Simulation summary

Compound & Symmetry & Functional & Result \\
\hline
Tl2BaPtO4 & I-4m2 & optB88-vdW & unit cell volume (Z = 2) 286.4 Å³ \\
alpha-ThC2 & C2/c & r²SCAN+rVV10 & cell volume V (12 atoms) 186.1 Å³ \\
W & Fm-3m & DFT (LDA) & cell volume 62.47 Å³; number of atoms in the cell 4 \\
NaLiTaNbO$_{6}$ & C2 & DFT-PBE & unit-cell volume 267.5 Å³; number of formula units Z 2; volume per atom 13.38 Å³ \\
Mg$_{2}$AuAg & Fm$\bar{3}$m & DFT (LDA) & volume of the unit cell (16 atoms) 268.3 Å³ \\
ScAlGe & I4/mmm & DFT-r2SCAN & unit cell volume 214.2 Å³; number of formula units Z 4; volume per atom 17.85 Å³ \\
Mo$_{2}$SiGe & Cmmm & DFT-r2SCAN & unit cell volume 119.1 Å³; number of formula units Z 2 \\
hcp Y & - & MACE-MPA-0 (machine-learned potential) & unit-cell volume 64.87 Å³; number of atoms in the cell 2 \\
Na$_{2}$Pd$_{4}$TlIn & P4/mmm & DFT-r2SCAN & unit cell volume 139.2 Å³; number of formula units Z 1 \\
HfZrNi$_{2}$Si$_{4}$ & Pm & DFT-PBEsol & unit cell volume (8 atoms) 111.4 Å³ \\
Sr$_{4}$AgZn$_{2}$ & I4/mmm & DFT-r2SCAN & volume of the unit cell 474.9 Å³; number of atoms in the cell 14 \\
Ba$_{2}$SbNbTe$_{6}$ & P$\bar{3}$m1 & DFT-r2SCAN & cell volume V (10 atoms) 369.9 Å³ \\
YFe2Sb2 & I4/mmm & DFT-PBE & unit cell volume (10 atoms) 208.9 Å³ \\
stannite CuZn2InS4 & I-42m & MACE-MPA-0 (machine-learned potential) & unit cell volume 337.7 Å³; number of atoms in the cell 16 \\
Ta4Mo3Os & Pmmm & DFT-r2SCAN & cell volume 131.7 Å³; number of atoms in the cell 8 \\
Cr$_{2}$SnSi$_{3}$ & C2 & DFT-PBEsol & volume of the conventional unit cell 160.5 Å³; number of atoms in the cell 12; volume per atom 13.38 Å³ \\
Sr$_{3}$Al$_{2}$As$_{4}$ & C2/m & PET-OMat-S (machine-learned potential) & cell volume V (18 atoms) 493.3 Å³; volume per atom 27.41 Å³ \\
AuIn$_{2}$ & Fm$\bar{3}$m & rev-vdW-DF2 & unit cell volume (12 atoms) 292.6 Å³; volume per atom 24.38 Å³ \\
Pb$_{3}$Sn$_{2}$Se$_{5}$ & Immm & DFT-PBEsol & cell volume (20 atoms) 551.2 Å³; volume per atom 27.56 Å³ \\
Sr$_{4}$AsSe$_{2}$I & P2/m & DFT-r2SCAN & unit cell volume (Z = 1) 264.4 Å³; volume per atom 33.05 Å³ \\
TaHg$_{3}$ & P$\bar{6}$m2 & DFT (LDA) & unit cell volume 76.85 Å³; number of formula units Z 1 \\
Y2Sc2InN5 & C2 & DFT-PBEsol & unit cell volume 509.4 Å³; number of atoms in the cell 40; volume per atom 12.73 Å³ \\
YAgS$_{2}$ & P2/m & r²SCAN+D3(BJ) & cell volume (Z = 2) 179.8 Å³ \\
Zr$_{2}$Rh$_{2}$AsP & P$\bar{4}$m2 & DFT-r2SCAN & volume of the unit cell 108.9 Å³; number of formula units Z 1; volume per atom 18.15 Å³ \\
KPaAs$_{2}$ & R$\bar{3}$m & r²SCAN+rVV10 & volume of the unit cell (hexagonal axes) 353.4 Å³; number of atoms in the cell 12 \\
PdNiZnIn & F$\bar{4}$3m & DFT-r2SCAN & unit cell volume 234.7 Å³; number of atoms in the cell 16 \\
Ac$_{2}$IrBr & R$\bar{3}$m & DFT-r2SCAN & cell volume (hexagonal axes) 403.7 Å³; number of formula units Z 3; volume per atom 33.64 Å³ \\
GaY$_{2}$BP$_{4}$ & Pm & DFT-PBEsol & volume of the unit cell (Z = 1) 156.5 Å³; volume per atom 19.56 Å³ \\
Ni$_{6}$SnAs & P4/mmm & rev-vdW-DF2 & unit cell volume (Z = 1) 96.63 Å³ \\
In & Pm$\bar{3}$m & r²SCAN+D4 & unit-cell volume 27.88 Å³; number of atoms in the cell 1 \\
In$_{2}$B$_{2}$N$_{3}$P & P3m1 & PBE+D3(BJ) & conventional cell volume 105.0 Å³; number of atoms in the cell 8; volume per atom 13.12 Å³ \\
Mn3O4 & I41/amd & r²SCAN+U & cell volume V 316.7 Å³; number of formula units Z 4 \\